DFT-r2SCAN predicts that Ag1 In2 Li2 (R$\bar{3}$m) has a mean E$_{vac}$ for a set of vacancies of 0.21 eV. DFT-r2SCAN predicts that Fe3 Ni1 (P4/mmm) has a mean E$_{vac}$ for a set of vacancies of 1.57 eV. DFT-r2SCAN gives Fe5 Ni2 (I4/mmm) a mean E$_{vac}$ for a set of vacancies of 1.53 eV. r2SCAN+rVV10 gives Pr2ZnBi4 (P-4m2) a mean E$_{vac}$ for a set of vacancies of 1.07 eV.